Calculated properties

Sr2BiFeO6 in Fm-3m; r2SCAN+U; energy above the convex hull: 32 meV per atom; calculated density: 6.68 g/cm³; energy of formation including the spin-orbit interaction: -2.107 eV atom⁻¹
Sc5Rh6Zn in Immm, orthorhombic; r2SCAN meta-GGA; L*: 74; colour parameter a*: 5; CIELAB b* (+ yellow, − blue): 14; C*: 15
ScAl2N3 in I-4m2, tetragonal, at 10 GPa; PET-OMAD-S (machine-learned potential); lowest optical-branch frequency at the BZ center (negative for an imaginary mode): 205.5 cm^-1; directionally averaged lattice thermal conductivity κ_L at 300 K: 109.0 W m-1 K-1; basal-plane (⊥ c) lattice thermal conductivity at T = 300 K: 136.1 W m-1 K-1; orientation-averaged phonon thermal conductivity at 300 K for isotopically pure material: 109.2 W m-1 K-1
WMo2O8 in P-3m1, trigonal; r2SCAN+rVV10; Fermi-level density of states g(E_F) in the presence of SOC: 0.24 per eV per atom